formula & space group & theory & result \\
\hline
PdAl2O4H & P63/mmc & r²SCAN & mean atomic volume 9.0 Å^3/atom \\
Fm-3m KI(100) on R-3c Ba3W2O9(01-12) & - & r2SCAN+rVV10 with HSE06 band edges & valence band offset of KI with respect to Ba$_{3}$W$_{2}$O$_{9}$ 1.62 eV; conduction band offset of KI with respect to Ba$_{3}$W$_{2}$O$_{9}$ 1.41 eV \\